Computed values

| formula | symmetry | theory | remark | result |
|---|---|---|---|---|
| Sc₂MgZnAl₂O₈ | Imm2 | rigid-ion Morse (force field) | - | conventional cell volume 300.0 Å³; number of formula units Z 2 |
| L12 Cu₃Pd | - | PET-OMAD-S (machine-learned potential) | - | conventional cell volume (4 atoms) 48.83 Å³; volume per atom 12.21 Å³ |
| La₂Nb₂C₃ | P2₁/m | r2SCAN | - | conventional cell volume 260.4 Å³; number of formula units Z 2 |
| Cd₂La₂Sb₂N | I4/mmm | r2SCAN | - | conventional cell volume 363.5 Å³; number of atoms in the cell 14 |
| Hf₃Zr₂WN₆ | P3m1 | HSE06 | - | conventional cell volume 136.5 Å³; number of atoms in the cell 12 |
| rock-salt AgCl | Fm-3m | PET-MAD-S 1.6 (machine-learned potential) | - | conventional cell volume (8 atoms) 171.6 Å³ |
| Hf2SSe3 | P-3m1 | r2SCAN+rVV10 | - | conventional cell volume (12 atoms) 294.9 Å³ |
| AlCu2InO4 | P2/m | MACE-MPA-0 (machine-learned potential) | - | conventional cell volume 98.18 Å³; number of formula units Z 1 |
| Sr₂UMgO₆ | Fm3̄m | HSE06 | - | conventional cell volume (40 atoms) 552.8 Å³ |
| MgHgZn₆S₄Te₄ | Pm | SevenNet-l3i5 (machine-learned potential) | - | conventional cell volume 417.9 Å³; number of formula units Z 1; volume per atom 26.12 Å³ |
| TmAgTe₂ | P2/m | r2SCAN+rVV10 | - | conventional cell volume (Z = 2) 243.0 Å³ |
| α-AgF₂ | - | r2SCAN+rVV10 | - | conventional cell volume (12 atoms) 163.2 Å³ |
| ScTeSe | Cm | PBEsol | - | conventional cell volume (12 atoms) 278.9 Å³; volume per atom 23.24 Å³ |
| Sm₇Ag₃₃In₈ | R3m | r2SCAN | - | conventional cell volume (hexagonal axes) 2922 Å³; number of atoms in the cell 144 |
| SrAg₂F₄ | I4/mmm | r2SCAN+rVV10 | - | conventional cell volume 602.3 Å³; number of formula units Z 6 |
| Mg₂Cd₂SeS₃ | Imm2 | PET-OMAD-S (machine-learned potential) | - | conventional cell volume (16 atoms) 309.7 Å³ |
| RuCo2Cu | C2/m | PBEsol | not the ground state | conventional cell volume (8 atoms) 91.18 Å³ |
| Zr₂SSeTe₂ | P3m1 | r2SCAN+rVV10 | - | conventional cell volume (6 atoms) 166.0 Å³ |
| CaAgF₃ | R3c | r2SCAN | - | conventional cell volume (hexagonal axes) 464.7 Å³; number of formula units Z 6 |
| MgHg₅S₆ | P3m1 | PBEsol | - | conventional cell volume 299.8 Å³; number of atoms in the cell 12 |
| Hf₂GeSi₃ | C2 | PBEsol | - | conventional cell volume 194.2 Å³; number of formula units Z 2 |
| Sr₂IrPt₃In₄ | P4̄m2 | r2SCAN+SOC | - | conventional cell volume (Z = 1) 229.0 Å³ |
| Cs₃Mo₂O₈ | P1 | r2SCAN+U | - | conventional cell volume (26 atoms) 578.0 Å³ |
| cubic inverse perovskite Ca₃GeO | - | HSE06 | - | conventional cell volume 104.9 Å³; number of atoms in the cell 5 |